Calculated properties

Sn2Cu2La (P21/m), 119Sn Mössbauer spectroscopy by r2SCAN meta-GGA => mean isomer shift δ with respect to CaSnO3 or SnO2 1.82 mm/s
MgRh4Sn3 (I4/mmm), 119Sn Mössbauer spectrum by r2SCAN meta-GGA => mean isomer shift δ with respect to CaSnO3 or SnO2 1.38 mm/s